DFT-r2SCAN predicts that LiNbO3-type magnesium titanate has an energy above hull of 21 meV/atom, a cohesive energy of 6.20 eV/atom and a density of 3.92 g/cm³. In experiments on MgTiO3 (hexagonal, R-3), the density is 3.91 g/cm³.
r2SCAN+D3(BJ)-ATM predicts that Y3IrZn2 (space group P4/mmm, #123) has an energy of formation of -0.6 eV per atom.
r2SCAN+rVV10 with HSE06 band edges gives a film of tetragonal Sr2TiO4(110) on cubic BeS(110) a valence offset (film less substrate) of -1.45 eV and a conduction offset (film less substrate) of -1.99 eV.
r2SCAN+rVV10 with HSE06 band edges gives a Cd-on-Mg antisite in ordered Mg0.5Cd0.5Se (space group P-4m2, #115) (under the most favorable growth conditions for the defect) a formation energy with Fermi level at valence band top (charge +2) of 0.78 eV and a formation energy with Fermi level at valence band top (charge 0) of 0.00 eV.
r2SCAN shifted to the HSE06 gap + SOC predicts that PbAt2 (space group R-3m, #166) has a refractive index at 589 nm (across c) of 3.45 and a refractive index at 589 nm (along c) of 3.66.
r2SCAN+U predicts that AcUZrO6 (space group P-31c, #163) has an energy above hull of 64 meV/atom and a density of 7.38 g/cm³.
DFT-r2SCAN gives interstitial H in Pd3B (space group Pnma) a binding energy of one added H atom of -0.22 eV, a volume that one added H atom takes up of 2.4 Å³ and a change of the cell's net moment with one H atom added of 0.00 μB.
DFT-r2SCAN predicts that ScHfZrCu (space group P4mm) has an electrons outside the atoms per formula unit of 0.18.
r2SCAN+rVV10 predicts that cubic ThTe(110) on top of cubic MgO(100) (remark: this method failed a lab check: work of separation) has a work of separation of 0.661 J/m².
DFT-r2SCAN gives CaAsP2 (space group P-1) a shear modulus of 31 GPa and a Young's modulus of 77 GPa.
r2SCAN+rVV10 predicts that HgUI6 (space group P-1, #2) has a magnetisation of 0.069 T.
DFT-r2SCAN predicts that YAlSi (space group Cmcm, #63) has a density of 4.07 g/cm³, an energy above competing phases of -10 meV/atom, a cohesive energy of 4.79 eV/atom and a states at Fermi level of 0.28 per eV per atom.
DFT-r2SCAN predicts that the Y5SbTe4 (001) surface (space group I4/mmm, #139) has a work function of 2.9 eV.
DFT-r2SCAN gives Ba6Pt2AgAu (space group R3) an energy of formation of -0.6 eV per atom.
DFT-r2SCAN gives Zr3IrPdAuZn3 (space group P-6, #174) a reflectance (450 nm) of 55 %, a reflectance (550 nm) of 56 %, a reflectance (633 nm) of 55 % and a reflectance (650 nm) of 55 %.
r2SCANh gives CdAlBiTe (space group R3m, #160) a volume of 33 Å³ per atom.